trigonal TlTi3Te6 (P-3m1) by DFT (r2SCAN) → crystal density 6.43 g cm⁻³, energy above the convex hull of competing phases 16 meV per atom, cohesive energy 3.72 eV per atom, D(EF) 0.51 per eV per atom
monoclinic CdC6O4Cl2·3H2O (C2/c) by r²SCAN+rVV10 → electron m* at 7° relative to the a–b plane normal 2.3 m₀, me* at 7° from a 10 m₀, electron effective mass me* along the b direction 22 m₀
monoclinic Cs5Rb10Cu15SbO4(AsO4)9 (Cm) by DFT (r2SCAN) → crystal density 4.43 g cm⁻³, energy above the convex hull of competing phases 50 meV per atom, cohesive energy 4.01 eV per atom
Li5InBr8 (F-43m) by r²SCAN+rVV10 → calculated Eg^dir 2.02 eV
cubic Ca6HfO8 (Fm-3m), point defect Pm(Ca), Δμ at the growth limit of lowest defect ΔHf by r²SCAN with HSE06 band edges (remark: further charges may be stable) → formation energy in the +1 charge state with the Fermi level at the valence band maximum -4.10 eV, formation energy in the -1 charge state with the Fermi level at the valence band maximum 6.87 eV, formation energy in the -2 charge state with the Fermi level at the valence band maximum 12.79 eV
Cr2SiBi (P-6m2) by r²SCAN+rVV10 → formation enthalpy 0.19 eV per atom
Cu2MnCr3O8 (R-3m) by r²SCAN+U → Cu-3d N(EF) per eV per Cu atom 0.62, Mn-3d N(EF) per eV per Mn atom 0.077, Cr-3d N(EF) per eV per Cr atom 0.11, O-2p N(EF) per eV per O atom 0.075
PdS2O7 (P21/c) by DFT (r2SCAN) → E_above_hull 39 meV per atom, cohesive energy 4.05 eV per atom, crystal density 3.53 g cm⁻³
orthorhombic CsRb2KF4 (Imm2) by DFT-PBEsol → conduction-band effective mass 0.55 m₀
trigonal Bi2Mg4O9 (P-3c1) by DFT (r2SCAN) → electron polaron coupling constant α 1.14, stabilisation energy of the electron polaron 80 meV, polaron-renormalized electron effective mass 0.41 m₀, average longitudinal optical (LO) phonon energy 69 meV
monoclinic CoPt3Te8 (C2/m) by r²SCAN+rVV10 → single-crystal elastic constant C11 46.1 GPa, single-crystal elastic constant C12 27.1 GPa, single-crystal elastic constant C13 28.1 GPa, single-crystal elastic constant C22 165 GPa, single-crystal elastic constant C23 51.5 GPa, single-crystal elastic constant C33 167 GPa
DyTa7O19 (P-6c2) by DFT (r2SCAN) → Dy 5d PDOS per atom integrated over occupied states 1.0, centroid of the occupied Dy 5d PDOS (E_VBM = 0) -2.76 eV, Ta 5d PDOS per atom integrated over occupied states 2.3, centroid of the occupied Ta 5d PDOS (E_VBM = 0) -3.77 eV, O 2p PDOS per atom integrated over occupied states 4.9, centroid of the occupied O 2p PDOS (E_VBM = 0) -2.38 eV
hexagonal TiRhPd (P63/mmc) by DFT (r2SCAN) → interband ε2 averaged over 800–2500 nm 24
monoclinic Lu2Sc3S6 (C2/m) by DFT (r2SCAN) → real relative permittivity (n² − k²) at 633 nm -0.26, imaginary part of the dielectric function at 633 nm 2.1
orthorhombic YSi3N5 (P212121) by DFT (r2SCAN) → Frohlich coupling strength for holes 5.24, polaronic binding energy of a hole 352 meV, average longitudinal optical (LO) phonon energy 63 meV
Mn5FeGe3 (P63/mcm) by DFT (r2SCAN) → DOS at the Fermi level 0.59 per eV per atom
monoclinic CsCd3Br7 (C2/m) by r²SCAN+rVV10 shifted to the HSE06 gap → static index of refraction (electronic only) 1.98, ion-clamped dielectric constant 3.94, optical constant n at 589 nm 2.05, static electronic birefringence 0.102, Δn(589 nm) 0.124, Abbe value 19
Sr3Al2N4 (Pnna), holes by HSE06+SOC → maximum S²σ/τ at 300 K 12 ×10¹⁰ W/(m K² s), maximum S²σ/τ at 600 K 15 ×10¹⁰ W/(m K² s), maximum S²σ/τ at 900 K 15 ×10¹⁰ W/(m K² s)
orthorhombic Rb2SnP2 (Ibam) by DFT (r2SCAN) → average volume per atom 34.3 Å³/atom
orthorhombic Zn2Hg2SSe2Te (Pmm2) by r²SCAN+D3(BJ)-ATM → formation enthalpy -0.49 eV per atom
monoclinic Ca5Zn4 (P21/c) by DFT (r2SCAN) → DOS at the Fermi level 0.85 per eV per atom
YCoC2 (Amm2) by DFT (r2SCAN) → relative increase in electrical resistivity with temperature at 300 K 0.45 % per K, electrical resistivity at 77 K 4.6 μΩ cm, electrical resistivity ρ at 300 K of a 8 nm wire oriented along the most favourable of the three axes 72 μΩ cm, current-weighted electron mean free path at 300 K 5.3 nm, transport relaxation time τtr (Drude model, 300 K) 19 fs, Wiedemann–Franz electronic thermal conductivity at 300 K 13 W/m-K
Ag5Hg4P8Cl5 (C2/m) by DFT (r2SCAN) → avg. Bader vol. (Ag) 21.4 Å3, avg. Bader vol. (Hg) 24.4 Å3, avg. Bader vol. (P) 18.7 Å3, avg. Bader vol. (Cl) 26.8 Å3
calcium ferrite-type MgAl2O4, p-type conduction by HSE06+SOC → maximum S²σ/τ at 300 K 21 ×10¹⁰ W/(m K² s), maximum S²σ/τ at 600 K 33 ×10¹⁰ W/(m K² s), maximum S²σ/τ at 900 K 38 ×10¹⁰ W/(m K² s)